Q: What does DFT-r2SCAN give for BaPt [#194]?
A: The plasma energy is 2.3 eV, the root mean square Fermi speed is 0.53 ×10⁶ m/s, the states of both spins at Fermi level is 0.23 per eV per atom, the electron phonon coupling lambda is 0.13, the transport electron phonon coupling is 0.13 and the phonon energy below which half of the transport coupling lies is 7.4 meV.

Q: What does DFT-r2SCAN give for Ti2Nb2C3 [#12]?
A: The plasma energy is 3.2 eV, the root mean square Fermi speed is 0.39 ×10⁶ m/s, the states of both spins at Fermi level is 0.32 per eV per atom, the electron phonon coupling lambda is 0.32, the transport electron phonon coupling is 0.34 and the phonon energy below which half of the transport coupling lies is 29 meV.